At the r2SCAN meta-GGA level, Cs8Ga11 (#167) shows a formation energy relative to the convex hull of 0.0 meV per atom, a crystal binding energy relative to isolated atoms of 2.15 eV/atom, a density of states at the Fermi energy of 0.02 per eV per atom, a bare Sommerfeld coefficient of 1.0 mJ/(mol K²) and a volumetric mass density of 4.13 g/cm^3.
At the r2SCAN+U level, FeTaO4 (#13) shows a vib. entropy (50 K) of 5.4 J/(mol K), a vib. entropy (100 K) of 22.8 J/(mol K), a vib. entropy (200 K) of 66.6 J/(mol K), a vib. entropy (298 K) of 106.8 J/(mol K), a vib. entropy (600 K) of 195.6 J/(mol K) and a vib. entropy (1000 K) of 268.2 J/(mol K).
At the r2SCAN+rVV10 level, Cr2Cu2As3O (#129) shows a formation energy relative to the convex hull of 224 meV per atom, a crystal binding energy relative to isolated atoms of 3.91 eV/atom, a density of states at the Fermi energy of 0.38 per eV per atom, a bare Sommerfeld coefficient of 7.20 mJ/(mol K²) and a volumetric mass density of 6.20 g/cm^3.
According to r2SCAN+rVV10, ScSiTe3 (#162) has a heat capacity at constant volume (50 K) of 49.5 J/(mol K), a heat capacity at constant volume (100 K) of 83.0 J/(mol K), a heat capacity at constant volume (200 K) of 108.0 J/(mol K), a heat capacity at constant volume (298 K) of 116.0 J/(mol K), a heat capacity at constant volume (600 K) of 122.5 J/(mol K) and a heat capacity at constant volume (1000 K) of 124.0 J/(mol K).